With r2SCAN, harmonic, we obtain for Ti5Sn3 in P6_3/mcm an upper limit of the r2SCAN phonon spectrum of 322 1/cm, a min. cell-doubling phonon freq. (r2SCAN, imaginary as negative) of 48 1/cm and a first phonon bandgap edge ratio f_upper/f_lower from r2SCAN (1 when no gap exists) of 1.03. With r2SCAN, harmonic, we obtain for Ba2LaAuO4(O2) in Pc an upper limit of the r2SCAN phonon spectrum of 956 1/cm, a min. cell-doubling phonon freq. (r2SCAN, imaginary as negative) of 27 1/cm, a band-edge frequency ratio f_upper/f_lower of the first phononic bandgap calculated with r2SCAN (1 if no gap exists) of 1.33, a one-dimensional root-mean-square displacement of gold at 0 K from r2SCAN of 0.031 Å, an average vibrational frequency of Au (r2SCAN) of 144 1/cm and a r²SCAN average force constant of gold of 439 N/m. Calculations on TaCo2B2 in I4/mmm with r2SCAN, harmonic yield an upper limit of the r2SCAN phonon spectrum of 665 1/cm, a min. cell-doubling phonon freq. (r2SCAN, imaginary as negative) of 103 1/cm, a band-edge frequency ratio f_upper/f_lower of the first phononic bandgap calculated with r2SCAN (1 if no gap exists) of 1.11 and a volumetric lattice heat capacity CV/V at 298 K from r2SCAN harmonic phonons of 3.331 MJ/(m³·K).